Q: What does DFT (r2SCAN) give for tetragonal VMnRh₆ [P4/mmm, no. 123] (remark: metallic, and in good metals electrons carry most of the heat)?
A: The bulk modulus divided by modulus of rigidity is 1.76, the longitudinal elastic wave velocity (v_l) is 6.24 km/s, the transverse sound velocity is 3.55 km/s, the Debye-averaged speed of sound is 3.95 km/s, the Debye temperature T_D is 492 K and the glass limit of κ_lat is 1.3 W m-1 K-1.

Task: estimate the DFT (r2SCAN) result for orthorhombic Y₂Cu₅Zn₅ [Pmmm, no. 47] (remark: metallic, and in good metals electrons carry most of the heat).
Answer: bulk modulus divided by modulus of rigidity 2.13, longitudinal elastic wave velocity (v_l) 4.88 km/s, transverse sound velocity 2.62 km/s, Debye-averaged speed of sound 2.93 km/s, Debye temperature T_D 350 K and glass limit of κ_lat 0.91 W m-1 K-1

Task: estimate the r²SCAN+U result for monoclinic SrMn(PO₄)₂ [C2/m, no. 12].
Answer: bulk modulus divided by modulus of rigidity 1.44, longitudinal elastic wave velocity (v_l) 6.51 km/s, transverse sound velocity 3.91 km/s, Debye-averaged speed of sound 4.32 km/s, Debye temperature T_D 558 K and glass limit of κ_lat 1.5 W m-1 K-1

Q: What does DFT (r2SCAN) give for hexagonal La₅AgSn₃ [P6₃/mcm, no. 193] (remark: metallic, and in good metals electrons carry most of the heat)?
A: The bulk modulus divided by modulus of rigidity is 1.90, the longitudinal elastic wave velocity (v_l) is 3.66 km/s, the transverse sound velocity is 2.03 km/s, the Debye-averaged speed of sound is 2.27 km/s, the Debye temperature T_D is 213 K and the glass limit of κ_lat is 0.43 W m-1 K-1.

Q: What does DFT (r2SCAN) give for Sr2Al3Si [Pmm2] (remark: metallic, and in good metals electrons carry most of the heat)?
A: The bulk modulus divided by modulus of rigidity is 1.23, the longitudinal elastic wave velocity (v_l) is 5.88 km/s, the transverse sound velocity is 3.67 km/s, the Debye-averaged speed of sound is 4.04 km/s, the Debye temperature T_D is 403 K and the glass limit of κ_lat is 0.82 W m-1 K-1.

Q: What does DFT (r2SCAN) give for cubic Mg₃Pt₂Ga [Fd3̄m, no. 227] (remark: metallic, and in good metals electrons carry most of the heat)?
A: The bulk modulus divided by modulus of rigidity is 2.16, the longitudinal elastic wave velocity (v_l) is 4.49 km/s, the transverse sound velocity is 2.40 km/s, the Debye-averaged speed of sound is 2.68 km/s, the Debye temperature T_D is 309 K and the glass limit of κ_lat is 0.77 W m-1 K-1.

Task: estimate the DFT (r2SCAN) result for MgCdSi2As4 [I-4].
Answer: bulk modulus divided by modulus of rigidity 2.00, longitudinal elastic wave velocity (v_l) 5.08 km/s, transverse sound velocity 2.78 km/s, Debye-averaged speed of sound 3.10 km/s, Debye temperature T_D 322 K and glass limit of κ_lat 0.72 W m-1 K-1

Q: What does DFT (r2SCAN) give for rhombohedral NiSc₇Cl₁₂ [R3̄, no. 148]?
A: The bulk modulus divided by modulus of rigidity is 1.49, the longitudinal elastic wave velocity (v_l) is 4.55 km/s, the transverse sound velocity is 2.71 km/s, the Debye-averaged speed of sound is 3.00 km/s, the Debye temperature T_D is 313 K and the glass limit of κ_lat is 0.68 W m-1 K-1.

Q: What does DFT (r2SCAN) give for SrVH2O [I4/mcm]?
A: The bulk modulus divided by modulus of rigidity is 1.37, the longitudinal elastic wave velocity (v_l) is 6.50 km/s, the transverse sound velocity is 3.95 km/s, the Debye-averaged speed of sound is 4.36 km/s, the Debye temperature T_D is 578 K and the glass limit of κ_lat is 1.6 W m-1 K-1.

Task: estimate the DFT (r2SCAN) result for monoclinic Ca₂Ir₂Si₂C [C2/m, no. 12] (remark: metallic, and in good metals electrons carry most of the heat).
Answer: bulk modulus divided by modulus of rigidity 1.74, longitudinal elastic wave velocity (v_l) 5.18 km/s, transverse sound velocity 2.96 km/s, Debye-averaged speed of sound 3.29 km/s, Debye temperature T_D 379 K and glass limit of κ_lat 0.93 W m-1 K-1

Q: What does DFT (r2SCAN) give for monoclinic Nb₂PdSi₂ [C2/m, no. 12] (remark: metallic, and in good metals electrons carry most of the heat)?
A: The bulk modulus divided by modulus of rigidity is 2.32, the longitudinal elastic wave velocity (v_l) is 6.45 km/s, the transverse sound velocity is 3.38 km/s, the Debye-averaged speed of sound is 3.78 km/s, the Debye temperature T_D is 452 K and the glass limit of κ_lat is 1.2 W m-1 K-1.

Q: What does DFT (r2SCAN) give for orthorhombic MgCr₆Ge₆ [Amm2, no. 38] (remark: metallic, and in good metals electrons carry most of the heat)?
A: The bulk modulus divided by modulus of rigidity is 1.20, the longitudinal elastic wave velocity (v_l) is 5.42 km/s, the transverse sound velocity is 3.41 km/s, the Debye-averaged speed of sound is 3.75 km/s, the Debye temperature T_D is 448 K and the glass limit of κ_lat is 1.1 W m-1 K-1.

Q: What does r²SCAN+rVV10 give for trigonal NiV₂Se₄ [P3̄m1, no. 164]?
A: The bulk modulus divided by modulus of rigidity is 1.95, the longitudinal elastic wave velocity (v_l) is 3.68 km/s, the transverse sound velocity is 2.03 km/s, the Debye-averaged speed of sound is 2.26 km/s, the Debye temperature T_D is 253 K and the glass limit of κ_lat is 0.61 W m-1 K-1.

Task: estimate the DFT (r2SCAN) result for monoclinic Sr₂Au₂Al₃ [C2/m, no. 12] (remark: metallic, and in good metals electrons carry most of the heat).
Answer: bulk modulus divided by modulus of rigidity 1.92, longitudinal elastic wave velocity (v_l) 4.01 km/s, transverse sound velocity 2.23 km/s, Debye-averaged speed of sound 2.48 km/s, Debye temperature T_D 258 K and glass limit of κ_lat 0.58 W m-1 K-1

Task: estimate the DFT (r2SCAN) result for trigonal CsNaHfF₆ [P3̄1c, no. 163].
Answer: bulk modulus divided by modulus of rigidity 2.59, longitudinal elastic wave velocity (v_l) 2.81 km/s, transverse sound velocity 1.42 km/s, Debye-averaged speed of sound 1.59 km/s, Debye temperature T_D 173 K and glass limit of κ_lat 0.42 W m-1 K-1

Task: estimate the DFT (r2SCAN) result for Gd3CdAlS7 [P63].
Answer: bulk modulus divided by modulus of rigidity 1.77, longitudinal elastic wave velocity (v_l) 4.42 km/s, transverse sound velocity 2.51 km/s, Debye-averaged speed of sound 2.79 km/s, Debye temperature T_D 298 K and glass limit of κ_lat 0.67 W m-1 K-1

Task: estimate the DFT (r2SCAN) result for tetragonal Ni₁₂Zn₃Al [P4/mmm, no. 123] (remark: metallic, and in good metals electrons carry most of the heat).
Answer: bulk modulus divided by modulus of rigidity 2.35, longitudinal elastic wave velocity (v_l) 5.92 km/s, transverse sound velocity 3.09 km/s, Debye-averaged speed of sound 3.45 km/s, Debye temperature T_D 462 K and glass limit of κ_lat 1.4 W m-1 K-1

Q: What does DFT (r2SCAN) give for cubic Y₄AuGa₁₂ [Im3̄m, no. 229] (remark: metallic, and in good metals electrons carry most of the heat)?
A: The bulk modulus divided by modulus of rigidity is 1.65, the longitudinal elastic wave velocity (v_l) is 4.59 km/s, the transverse sound velocity is 2.66 km/s, the Debye-averaged speed of sound is 2.95 km/s, the Debye temperature T_D is 330 K and the glass limit of κ_lat is 0.78 W m-1 K-1.

Q: What does r²SCAN+rVV10 give for triclinic Cs₄PdP₂S₈ [P1̄, no. 2]?
A: The bulk modulus divided by modulus of rigidity is 1.88, the longitudinal elastic wave velocity (v_l) is 2.79 km/s, the transverse sound velocity is 1.56 km/s, the Debye-averaged speed of sound is 1.73 km/s, the Debye temperature T_D is 166 K and the glass limit of κ_lat is 0.34 W m-1 K-1.

Q: What does DFT (r2SCAN) give for orthorhombic VMo₁₁ [Immm, no. 71] (remark: metallic, and in good metals electrons carry most of the heat)?
A: The bulk modulus divided by modulus of rigidity is 2.16, the longitudinal elastic wave velocity (v_l) is 6.59 km/s, the transverse sound velocity is 3.53 km/s, the Debye-averaged speed of sound is 3.94 km/s, the Debye temperature T_D is 471 K and the glass limit of κ_lat is 1.2 W m-1 K-1.

Q: What does r²SCAN+rVV10 give for La3SnO [P-1] (remark: metallic, and in good metals electrons carry most of the heat)?
A: The bulk modulus divided by modulus of rigidity is 2.36, the longitudinal elastic wave velocity (v_l) is 3.35 km/s, the transverse sound velocity is 1.74 km/s, the Debye-averaged speed of sound is 1.95 km/s, the Debye temperature T_D is 188 K and the glass limit of κ_lat is 0.40 W m-1 K-1.

Task: estimate the DFT (r2SCAN) result for Ca2Pt4InSi3 [P-4m2] (remark: metallic, and in good metals electrons carry most of the heat).
Answer: bulk modulus divided by modulus of rigidity 4.17, longitudinal elastic wave velocity (v_l) 4.21 km/s, transverse sound velocity 1.79 km/s, Debye-averaged speed of sound 2.03 km/s, Debye temperature T_D 228 K and glass limit of κ_lat 0.62 W m-1 K-1

Task: estimate the DFT (r2SCAN) result for orthorhombic Sc₂HfIr₃Ge₃ [Amm2, no. 38] (remark: metallic, and in good metals electrons carry most of the heat).
Answer: bulk modulus divided by modulus of rigidity 1.95, longitudinal elastic wave velocity (v_l) 5.14 km/s, transverse sound velocity 2.84 km/s, Debye-averaged speed of sound 3.16 km/s, Debye temperature T_D 371 K and glass limit of κ_lat 0.93 W m-1 K-1

Task: estimate the DFT (r2SCAN) result for monoclinic Nb₂Pd₈Pt [C2/m, no. 12] (remark: metallic, and in good metals electrons carry most of the heat).
Answer: bulk modulus divided by modulus of rigidity 2.63, longitudinal elastic wave velocity (v_l) 5.05 km/s, transverse sound velocity 2.54 km/s, Debye-averaged speed of sound 2.84 km/s, Debye temperature T_D 341 K and glass limit of κ_lat 0.92 W m-1 K-1